Computed values

With Boltzmann equation in the hybrid HSE06, with Se's mass set to 32.1, we obtain for Zn2GeSe4 in I-42m (temperature: 300, mass of: Se, mass: 32.1) an average κL at room temperature (HSE06 BTE, one element's mass modified) of 8.86 W/mK, a largest eigenvalue of the κl tensor at room temperature (Peierls–Boltzmann equation, HSE06, mass of one species rescaled) of 11.57 W/mK, a smallest eigenvalue of κ_lat (HSE06, phonon BTE, T = 300 K, one element's mass altered) of 7.51 W/mK, a HSE06 BTE anisotropy factor of κ_lat (max/min over directions) at room temperature with the mass of one atomic species changed of 1.54, an average isotopically pure lattice thermal conductivity at room temperature (BTE, HSE06, atomic mass of one element changed) of 9.26 W/mK and an average fractional linewidth Γ/ω at room temperature from the HSE06 phonon BTE with a fictitious mass for one atomic species of 1.34 %.